Calculated properties

[DFT (r2SCAN)] CaTiTa3V2Co2Ru4Sb7 (R3m, no. 160): cell volume (hexagonal axes, Z = 3) = 1173 Å³, volume per atom = 19.55 Å³